DFT results

r2SCAN+SOC run on Bi₂Se₇Sn₄ [C2/m] (remark: The undoped crystal's own electrons and holes change the coefficient by 10 μV/K or more up to 10²⁰ per cm³ at 300 K, up to 10²⁰ at 600 K and up to 10²¹ at 900 K, and the second set's often at heavier doping and lower temperature too. Those values, of which some even have their sign reversed, hang on the overlap, and on giving electrons and holes the same relaxation time. r2SCAN can close a real gap. HSE06 gives these bands no gap) finished: thermopower S (undoped, best-conducting direction, 300 K) = -70 μV/K, thermopower S (undoped, best-conducting direction, 600 K) = -51 μV/K, thermopower S (undoped, best-conducting direction, 900 K) = -39 μV/K, thermopower S at 300 K (undoped, direction of second-highest electrical conductivity) = -74 μV/K, thermopower S at 600 K (undoped, direction of second-highest electrical conductivity) = -88 μV/K, thermopower S at 900 K (undoped, direction of second-highest electrical conductivity) = -95 μV/K
r2SCAN+DMFT at 600 K with J = 1.09 eV and a fixed double counting run on FeSi-type MnSi, j: 1.09, double counting: fixed, bands: r2scan, kelvin: 600 finished: magnetic-ion PDOS normalized to the total DOS at the poorer DMFT gap edge (0 when the gap is absent or determined by a wide band) = 0.00 %
r2SCAN run on GaIr₄Si₃Sr₂ [P4̄m2] finished: ε2 at 0.5 eV excluding the intraband (Drude) term = 54, ε2 at 0.75 eV excluding the intraband (Drude) term = 41, ε2 at 1 eV excluding the intraband (Drude) term = 36, ε2 at 1.25 eV excluding the intraband (Drude) term = 30, ε2 at 1.5 eV excluding the intraband (Drude) term = 21, ε2 at 2 eV excluding the intraband (Drude) term = 16
HSE06 run on c-BN, pair made of N-site C and a vacant B site (CN–VB) (remark: C_N–v_B(+1) can rearrange into a lower defect; C_N–v_B can rearrange into a lower defect) finished: total magnetic moment in charge state +1 = 1 μ_B
r2SCAN+rVV10 run on MgSb₂ [P4₃2₁2] finished: formation enthalpy = -0.17 eV/atom
PBEsol run on Ag₂CaSn [Pmmn], (100) facet, 12.2 Å thick layer finished: surface energy σ = 0.82 J/m^2
r2SCAN+rVV10, against HSE06's band edges run on CuGaGe2P4 [I-4], interstitial H finished: EC − ED = 0.51 eV, acceptor ionisation energy (EA − EV) = 0.88 eV, ionization energy of the deepest defect level, measured from the nearer band edge = 0.51 eV, ΔE_form(H_i, q = +1) at the VBM = 1.21 eV
r2SCAN+SOC run on B₂DyIr₃ [P6/mmm] (remark: The undoped crystal's own electrons and holes change the coefficient by 10 μV/K or more up to 10²¹ per cm³ at 300 K, up to 10²¹ at 600 K and up to 10²¹ at 900 K, and the second set's often at heavier doping and lower temperature too. Those values, of which some even have their sign reversed, hang on the overlap, and on giving electrons and holes the same relaxation time. r2SCAN can close a real gap. In the DFT code and without spin-orbit coupling, HSE06 gives these bands no gap) finished: Seebeck coefficient S (undoped, DOS scattering, 300 K) = -9 μV/K, Seebeck coefficient S (undoped, DOS scattering, 600 K) = -15 μV/K, Seebeck coefficient S (undoped, DOS scattering, 900 K) = -22 μV/K
r2SCAN+rVV10 run on F-43m ZnS(110) on Pm-3m LaAlO3(110) finished: interface separation energy = 1.37 J/m^2, shortest interfacial contact distance = 2.00 Å, interfacial dipole shift = 1.45 eV
r2SCAN+rVV10 run on Y4AuPTe2 [P2/m] finished: mean energy of the filled tellurium 5s states measured from the Fermi level = -12.26 eV, per-atom electron population of the occupied Te(5p) states = 4.6, mean energy of the filled tellurium 5p states measured from the Fermi level = -3.85 eV
r2SCAN and r2SCAN+rVV10 run on Rb2TeSe2 [Cmc21] finished: ion-clamped dielectric constant = 6.40, ε_ion = 3.61, RI = 2.53, birefringence magnitude = 0.985, reflectivity below the band gap = 0.188, electronic polarisability = 26.5 Å³ per formula unit
r2SCAN run on Hf9In2Ga [P4/mmm] finished: ε2 at 0.5 eV excluding the intraband (Drude) term = 57, ε2 at 0.75 eV excluding the intraband (Drude) term = 55, ε2 at 1 eV excluding the intraband (Drude) term = 55, ε2 at 1.25 eV excluding the intraband (Drude) term = 42, ε2 at 1.5 eV excluding the intraband (Drude) term = 33, ε2 at 2 eV excluding the intraband (Drude) term = 23